IrCuAl (Imma) was studied in PBEsol, where its cell volume (12 atoms) equals 153.7 Å³.
K2SbNbO6 (Pm) was studied in PBEsol (remark: doubtful: it relaxed to a cell whose proportions differ from the given one's by over 8%), where its cell volume equals 126.6 Å³ and its number of formula units Z equals 1.
NaH₃Si₂O₆ (Fdd2, no. 43) was studied in PBEsol, where its cell volume equals 2086 Å³ and its number of formula units Z equals 16.
Within EAM (force field), CrB-type CuZr (remark: doubtful: it relaxed to a cell whose proportions differ from the given one's by over 8%) is found to have a cell volume (Z = 4) of 145.5 Å³.
Sc₆GeTe₅ (C2/m, no. 12) was studied in r2SCAN, where its cell volume (24 atoms) equals 598.2 Å³.
Co2B (I4/mcm) was studied in r2SCAN, where its cell volume (Z = 4) equals 103.2 Å³ and its volume per atom equals 8.600 Å³.
Within PBEsol, Zr4C3O (R-3m) is found to have a cell volume (hexagonal axes) of 301.9 Å³ and a number of formula units Z of 3.
Hf2SnGeO8 (Cmmm) was studied in PBEsol, where its cell volume equals 278.2 Å³ and its number of atoms in the cell equals 24.
Y2Mn3Ni (P63/mmc) was studied in r2SCAN, where its cell volume (Z = 2) equals 221.0 Å³.
Within PBEsol, BaCo₂Si₂ (I4/mmm, no. 139) is found to have a cell volume (Z = 2) of 179.4 Å³.
Sr₂MgNbO₆ (C2/m, no. 12) was studied in MACE-MPA-0 (machine-learned potential), where its cell volume equals 265.2 Å³ and its number of atoms in the cell equals 20.
Cd₂InBiO₆ (R3, no. 146) was studied in SevenNet-0 (machine-learned potential), where its cell volume (hexagonal axes) equals 420.8 Å³ and its number of formula units Z equals 3.
Nb₄AlC₃ MAX phase was studied in RPBE, where its cell volume (16 atoms) equals 211.4 Å³.
SnSi₆C (P3m1, no. 156) was studied in mBEEF, where its cell volume equals 152.3 Å³ and its number of formula units Z equals 1.
Within PET-OMat-S+D3(BJ) (machine-learned potential), KHCl₂ (I4/mcm, no. 140) is found to have a cell volume of 372.6 Å³, a number of atoms in the cell of 16 and a volume per atom of 23.29 Å³.
zircon-type YbVO₄ was studied in PBEsol, where its cell volume equals 307.9 Å³ and its number of atoms in the cell equals 24.
RbCu₄S₃ (P4/mmm, no. 123) was studied in r2SCAN, where its cell volume (8 atoms) equals 143.6 Å³.
Within rVV10, Sn3PtS4Se2Te2 (Cm) is found to have a cell volume of 615.0 Å³ and a number of atoms in the cell of 24.
Si₂CO₆ (C2/c, no. 15) was studied in r2SCAN+rVV10, where its cell volume (72 atoms) equals 886.3 Å³.
TaRhNi₄ (F-43m, no. 216) was studied in MACE-MPA-0 (machine-learned potential), where its cell volume (Z = 4) equals 296.9 Å³ and its volume per atom equals 12.37 Å³.
Within r2SCAN, Ca2SiSe4 (Pnma) is found to have a cell volume (Z = 4) of 794.6 Å³.
Zn₅CdSnO₈ (Immm, no. 71) was studied in rSCAN, where its cell volume (Z = 2) equals 336.4 Å³.
Cd₄SeTe₃ (I-42m, no. 121) was studied in PBEsol, where its cell volume equals 520.9 Å³ and its number of formula units Z equals 2.
Within r2SCAN+rVV10, Ti₂SnO₆ (P2/c, no. 13) is found to have a cell volume of 384.1 Å³ and a number of formula units Z of 4.